According to PET-MAD, harmonic, at constant volume, on a structure that the potential relaxed and DFT didn't, NiSc2O5 (C2/m) has a harmonic vibrational heat capacity at T = 298 K using a machine-learning force field (MLFF) of 144.0 J/(mol K).
According to r2SCAN, V₇Al₄₅ (C2/m, monoclinic) has an energy above the convex hull of 17 meV/atom, an energy of cohesion of 3.90 eV/atom, a N(EF) of 0.38 per eV per atom, a γ_band of 46.3 mJ/(mol K²) and a crystal density of 3.17 g/cm^3. When it is measured, the density is 3.099 g/cm³ (X-ray).
According to r²SCAN+U, Ag₂FeGaO₄ (P-3m1, trigonal) has a constant-volume heat capacity (Cv, 50 K) of 33.6 J/(mol K), a constant-volume heat capacity (Cv, 100 K) of 73.6 J/(mol K), a constant-volume heat capacity (Cv, 200 K) of 130.4 J/(mol K), a constant-volume heat capacity (Cv, 298 K) of 160.0 J/(mol K), a constant-volume heat capacity (Cv, 600 K) of 188.0 J/(mol K) and a constant-volume heat capacity (Cv, 1000 K) of 195.2 J/(mol K).
At the r2SCAN level, K₈(BO₂)(BO₃)₂ (C2/m, monoclinic) shows an energy above the convex hull of 83 meV/atom, an energy of cohesion of 4.52 eV/atom, a N(EF) of 0.07 per eV per atom, a γ_band of 3.0 mJ/(mol K²) and a crystal density of 2.18 g/cm^3.
At the r2SCAN level, Co3ZnN (Pm-3m) shows an energy above the convex hull of 0.0 meV/atom, an energy of cohesion of 4.14 eV/atom, a N(EF) of 0.50 per eV per atom, a γ_band of 5.85 mJ/(mol K²) and a crystal density of 8.27 g/cm^3.
According to r2SCAN, Mg6IrPt5 (P2/m) has an energy above the convex hull of 17 meV/atom, an energy of cohesion of 4.63 eV/atom, a N(EF) of 0.23 per eV per atom, a γ_band of 6.6 mJ/(mol K²), a crystal density of 11.9 g/cm^3 and a ΔEf with SOC of -0.773 eV/atom.
At the r2SCAN level, Ca2MgZn4Si3 (P-4m2) shows an energy above the convex hull of 43 meV/atom, an energy of cohesion of 2.91 eV/atom, a N(EF) of 0.19 per eV per atom, a γ_band of 4.6 mJ/(mol K²) and a crystal density of 4.06 g/cm^3.
At the r2SCAN level, Ca3Mg4Ga4 (Immm) shows an energy above the convex hull of 18 meV/atom, an energy of cohesion of 2.59 eV/atom, a N(EF) of 0.56 per eV per atom, a γ_band of 14.4 mJ/(mol K²) and a crystal density of 3.19 g/cm^3.
According to r²SCAN+rVV10, zinc-blende CdSe (F-43m, cubic) has a S_vib(50 K) of 17.4 J/(mol K), a S_vib(100 K) of 38.0 J/(mol K), a S_vib(200 K) of 67.4 J/(mol K), a S_vib(298 K) of 86.2 J/(mol K), a S_vib(600 K) of 120.4 J/(mol K) and a S_vib(1000 K) of 145.8 J/(mol K). Measurements on CdSe (hexagonal, P63mc) find a standard entropy of 83.3 J/(mol K) (298 K).
According to PBEsol+DMFT, D019 WCo₃ (P6₃/mmc, hexagonal) (+2.4% biaxial strain in the (0001) plane, other dimensions held) has a γel of 17.416 mJ/(mol K²).
At the r2SCAN level, ordered ZrAs₀.₇₅P₀.₂₅ (P-3m1, trigonal) shows an energy above the convex hull of 1 meV/atom, an energy of cohesion of 5.76 eV/atom, a N(EF) of 0.30 per eV per atom, a γ_band of 1.40 mJ/(mol K²) and a crystal density of 6.45 g/cm^3.
At the r²SCAN+U level, NdMnO₃ (Pnma, orthorhombic) shows a constant-volume heat capacity (Cv, 50 K) of 14.0 J/(mol K), a constant-volume heat capacity (Cv, 100 K) of 40.0 J/(mol K), a constant-volume heat capacity (Cv, 200 K) of 80.5 J/(mol K), a constant-volume heat capacity (Cv, 298 K) of 100.0 J/(mol K), a constant-volume heat capacity (Cv, 600 K) of 117.5 J/(mol K) and a constant-volume heat capacity (Cv, 1000 K) of 122.0 J/(mol K).
According to r2SCAN, Ba3PaO6 (R-3) has an energy above the convex hull of 74 meV/atom, an energy of cohesion of 6.08 eV/atom, a N(EF) of 0.44 per eV per atom, a γ_band of 10.5 mJ/(mol K²), a crystal density of 5.95 g/cm^3 and a ΔEf with SOC of -3.167 eV/atom.
At the r2SCAN level, Cu₂ZnSiTeSe₃ (Cm, monoclinic) shows a constant-volume heat capacity (Cv, 50 K) of 68.0 J/(mol K), a constant-volume heat capacity (Cv, 100 K) of 129.6 J/(mol K), a constant-volume heat capacity (Cv, 200 K) of 173.6 J/(mol K), a constant-volume heat capacity (Cv, 298 K) of 186.4 J/(mol K), a constant-volume heat capacity (Cv, 600 K) of 196.0 J/(mol K) and a constant-volume heat capacity (Cv, 1000 K) of 198.4 J/(mol K).
At the PBEsol+DMFT level, CaRhIn2 (Cmcm) shows a γel of 4.928 mJ/(mol K²).
According to r²SCAN+rVV10, Cs₂AgInAt₆ (Fm-3m, cubic) has an energy above the convex hull of 30 meV/atom, a N(EF) of 0.16 per eV per atom, a γ_band of 3.8 mJ/(mol K²), a crystal density of 6.55 g/cm^3 and a ΔEf with SOC of -0.770 eV/atom.